DFT results

According to AMSET without the carriers' screening of phonons (r2SCAN's bands fitted to HSE06's, with spin-orbit coupling), CdBe2Se3 (space group Fdd2) has a mobility of electrons at 900 K by AMSET of 24 cm²/(V s), a peak power factor with electrons at 900 K by AMSET of 12.7 μW/(cm K²), a Seebeck coefficient with 10¹⁹ electrons per cm³ at 900 K by AMSET of -367 μV/K, a peak figure of merit with electrons at 900 K for an assumed lattice of 0.63, a mobility of electrons at 900 K by AMSET along the second-best axis of 26 cm²/(V s) and a rate at which polar phonons scatter electrons in the pure crystal at 900 K of 196.7 per ps.
At the r²SCAN level, the Mössbauer hyperfine parameters of 99Ru in YVRu₂ (space group P4/mmm, tetragonal) shows an isomer shift against Ru metal (Ru) of -0.01 mm/s, a quadrupole coupling (Ru) of 0.20 mm/s, a field gradient Vzz (Ru) of 2.59 ×10²¹ V/m² and a field gradient's asymmetry (Ru) of 0.00.
At the r2SCAN+U level, the (112̄1) surface of PbNi₆Mn₂Te₃O₁₈ (space group P6₃/m, hexagonal) (remark: may be polar) shows a surface energy of 1.4 J/m².
At the r²SCAN level, MgNi₂In₄ (space group R3̄m, rhombohedral) shows a wavelength (dip in reflectance) of 570 nm and a reflectance (dip in reflectance) of 53 %.
According to r²SCAN, CrNi₂B₄ (space group Immm, orthorhombic) has a plasma frequency of 2.63 eV, a rms Fermi velocity of 2.45 ×10⁵ m/s, a resistivity times mean free path of 21.0 ×10⁻¹⁶ Ω m², a lowest plasma frequency of 2.16 eV, a highest plasma frequency of 3.00 eV and a resistivity times mean free path along best axis of 17.3 ×10⁻¹⁶ Ω m².
At the r2SCAN+rVV10 level, La₄Te₃S (space group R3̄m, rhombohedral) shows a mean ε2 of the transitions between bands from 800 to 2500 nm of 20.0, a mean absorption of a small sphere in water from 700 to 1350 nm of 21.5 μm² per μm³ and a mean absorption of a small sphere in water from 400 to 700 nm of 20.4 μm² per μm³.
At the r²SCAN level, La₆Ir₃Au₂ (space group C2/m, monoclinic) shows an elastic constant (C46) of 6.5 GPa.
At the r²SCAN level, Bi₂RhS₄ (space group C2/m, monoclinic) shows a net moment of 0.0 μB per atom.
At the r²SCAN level, Zr₂Ni₂Rh (space group P4/mbm, tetragonal) shows an interband ε2 (3 eV) of 19 and an interband ε2 (5 eV) of 9.5.
According to r²SCAN, Yb₂RhRuO₆ (space group C2/m, monoclinic) has an energy of formation of -2.2 eV per atom.
At the r²SCAN level, Cu₂InAlS₄ (space group I4̄2m, tetragonal) shows an electron mass (in the ab plane) of 0.21 m_e and an electron mass (along c) of 0.26 m_e.
At the r²SCAN level, Ga(OH)3 (space group R-3) shows a mean Bader charge (Ga) of 2.05 e, a mean Bader charge (O) of -1.30 e and a mean Bader charge (H) of 0.62 e.
According to r²SCAN, Cs₃Au₂O₄ (space group C2, monoclinic) has a calculated least direct gap with spin-orbit coupling of 1.71 eV.
At the HSE level, Y₃HfO(OH)₁₁ (space group P1, triclinic) shows a calculated band gap of 5.2 eV.
According to r2SCAN with HSE06 band edges, a native Ca interstitial (Caᵢ) in CaBi₂O₄ (space group C2/c, monoclinic) (at the chemical potential limit most favorable to the defect) has a formation energy with Fermi level in mid gap of 1.71 eV.
At the r²SCAN level, La₅Pd₆ (space group Cmmm, orthorhombic) shows a reflectance (450 nm) of 46 %, a reflectance (550 nm) of 47 %, a reflectance (633 nm) of 49 % and a reflectance (650 nm) of 50 %.